Computed values

crystal	symmetry	method	result
CuIn4	Im-3m	DFT-PBEsol	unit cell volume (Z = 2) 235.4 Å³
CaCd5Se6	C2/m, no. 12	DFT-PBEsol	unit cell volume 547.0 Å³; number of atoms in the cell 24
Ti2GaO	R3m, no. 160	hybrid DFT (HSE06)	unit cell volume (hexagonal axes, 12 atoms) 151.4 Å³
MgNi2In	P4/mmm, no. 123	DFT (r2SCAN)	unit cell volume 57.48 Å³; number of formula units Z 1; volume per atom 14.37 Å³
CaMgAu2Ga	I-4m2, no. 119	MACE-MPA-0 (machine-learned potential)	unit cell volume (Z = 2) 216.7 Å³; volume per atom 21.67 Å³
KBiZr2O6	P4/mmm	MACE-MPA-0 (machine-learned potential)	unit cell volume (Z = 1) 146.2 Å³; volume per atom 14.62 Å³
Al4PSb3	Amm2, no. 38	DFT-PBE	unit cell volume 442.9 Å³; number of atoms in the cell 16; volume per atom 27.68 Å³
IrCo3	Imm2, no. 44	DFT-PBEsol	unit cell volume (8 atoms) 91.85 Å³; volume per atom 11.48 Å³
ZrMoSi2C4	P3m1, no. 156	hybrid DFT (HSE06)	unit cell volume 98.81 Å³; number of atoms in the cell 8
K2PdH4	I4/mmm, no. 139	DFT (r2SCAN)	unit cell volume (14 atoms) 254.1 Å³
CdI2-type hafnium(IV) telluride	-	r²SCAN+D4	unit cell volume (Z = 1) 94.44 Å³
FrRbAg2Te2	C2/m, no. 12	DFT-PBEsol	unit cell volume (Z = 2) 422.2 Å³; volume per atom 35.18 Å³